Computed values

Formula	Symmetry	Theory	Remark	Magnetic moment [μB per formula unit]
K3CrMo2O6	C2/m	LDA	not the ground state	3.04
KLiGeF6	R3	HSEsol	-	0.00
alpha-Sr2CrO4	I4/mmm	PBEsol	other calculations of this phase find no net moment	1.95
K2Co2O5	Aea2	r2SCAN+U	-	0.00